DFT results

DFT-r2SCAN gives tetragonal La$_2$Rh$_5$GaB$_2$ (P4/mbm, no. 127) a number of electrons in occupied 4s states per Ga atom of 1.1, an occupied Ga 4s band centre relative to E$_F$ of -6.78 eV, a number of electrons in occupied 4p states per Ga atom of 2.2, an occupied Ga 4p band centre relative to E$_F$ of -2.80 eV, a number of electrons in occupied 2p states per B atom of 2.3 and an occupied B 2p band centre relative to E$_F$ of -4.01 eV.
r2SCAN+rVV10 predicts that SrAl2Se2S2 (Cccm) has a number of electrons in occupied 3p states per Al atom of 1.6, a number of electrons in occupied 4p states per Se atom of 4.8, an occupied Se 4p band center relative to the valence band maximum of -1.68 eV, a number of electrons in occupied 3p states per S atom of 4.9 and an occupied S 3p band center relative to the valence band maximum of -2.03 eV.
DFT-r2SCAN predicts that NaAcOCl2 (P4/nmm) has a number of electrons in occupied 6d states per Ac atom of 1.1, an occupied Ac 6d band center relative to the valence band maximum of -1.87 eV, a number of electrons in occupied 5f states per Ac atom of 0.4, an occupied Ac 5f band center relative to the valence band maximum of -1.28 eV, a number of electrons in occupied 2p states per O atom of 4.7 and an occupied O 2p band center relative to the valence band maximum of -0.92 eV.
r2SCAN+rVV10 predicts that Ba4BiAsI2 (P2/m, no. 10) has a number of electrons in occupied 5p states per Ba atom of 6.0, an occupied Ba 5p band center relative to the valence band maximum of -13.41 eV, a number of electrons in occupied 6s states per Bi atom of 1.8, an occupied Bi 6s band center relative to the valence band maximum of -9.05 eV, a number of electrons in occupied 6p states per Bi atom of 5.0 and an occupied Bi 6p band center relative to the valence band maximum of -0.54 eV.